| formula | space group | system | functional | remark | Seebeck coefficient α for a doping density of 1e+18/cm³ at room temperature [uV/K] | Seebeck coefficient α for a doping density of 1e+19/cm³ at room temperature [uV/K] | Seebeck coefficient α for a doping density of 1e+20/cm³ at room temperature [uV/K] | Seebeck coefficient α for a doping density of 1e+21/cm³ at room temperature [uV/K] |
|---|---|---|---|---|---|---|---|---|
| Mg₂BaP₂ | P-3m1 | conduction electrons | HSE06+SOC | - | -519 | -323 | -143 | -40 |
| Sn(PO4)F | Pnma | holes | r²SCAN+SOC | - | 760 | 562 | 363 | 164 |
| Sr4Al6CrO16 | I-4m2 | holes | HSE06+SOC | - | 566 | 369 | 183 | 56 |
| GaSe₂ | P1 | holes | r²SCAN+SOC | The undoped crystal's own electrons and holes change the coefficient by 10 μV/K or more up to 10¹⁸ per cm³ at 900 K, and the second set's often at heavier doping and lower temperature too. Those values hang on the gap, and on giving electrons and holes the same relaxation time. r2SCAN usually makes a gap too narrow. HSE06 gives these bands a gap of 1.57 eV | 581 | 384 | 196 | 62 |